We ran rVV10 on HgSeSnTe (R3m) and found that its conventional cell volume (hexagonal axes) is 347.0 Å³ and its number of atoms in the cell is 12.

When Te$_{2}$Zr (P$\bar{3}$m1) is calculated with r2SCAN+D3(BJ), the conventional cell volume is 92.26 Å³ and the number of atoms in the cell is 3.

We ran PET-OMat-S (machine-learned potential) on Yb (P6$_{3}$/mmc) and found that its conventional cell volume (2 atoms) is 59.72 Å³ and its volume per atom is 29.86 Å³.

We ran PBEsol on NbO$_{6}$SnSr$_{2}$ (P4/mmm) and found that its conventional cell volume is 133.8 Å³, its number of formula units Z is 1 and its volume per atom is 13.38 Å³.

When BCLi (P$\bar{6}$m2) is calculated with PET-OMAD-S (machine-learned potential), the conventional cell volume (3 atoms) is 22.55 Å³.

We ran r2SCAN on HfPdPtZn (F$\bar{4}$3m) and found that its conventional cell volume is 257.9 Å³ and its number of atoms in the cell is 16.

We ran r2SCANh on LiNbO$_{6}$W (R3) and found that its conventional cell volume (hexagonal axes, 27 atoms) is 337.8 Å³.

We ran AM05 on AlSnSe2 (I4/mcm) and found that its conventional cell volume (Z = 4) is 414.0 Å³.

When NbO$_{8}$P$_{2}$Sr (C2/m) is calculated with HSE06, the conventional cell volume is 330.9 Å³, the number of atoms in the cell is 24 and the volume per atom is 13.79 Å³.

We ran r2SCAN on CuPt$_{3}$ (P4/mmm) and found that its conventional cell volume is 57.51 Å³ and its number of formula units Z is 1.

We ran HSE06 on AlB2-type B$_{2}$Ti and found that its conventional cell volume is 25.18 Å³ and its number of formula units Z is 1.

When BaF$_{6}$Ge (P4$_{2}$/mcm) is calculated with r2SCAN, the conventional cell volume is 241.6 Å³ and the number of atoms in the cell is 16.

When MoAg (P4/nmm) is calculated with PBE, the conventional cell volume is 68.50 Å³ and the number of formula units Z is 2.

When BaNi$_{3}$Si$_{2}$ (C2/m) is calculated with r2SCAN, the conventional cell volume (Z = 4) is 417.6 Å³.

We ran HSE06 on Cs$_{2}$H$_{6}$MnNa (P$\bar{3}$m1) and found that its conventional cell volume is 193.0 Å³ and its number of formula units Z is 1.

When Cu2SiO3 (Cmc21) is calculated with r2SCAN (remark: doubtful), the conventional cell volume (24 atoms) is 309.8 Å³.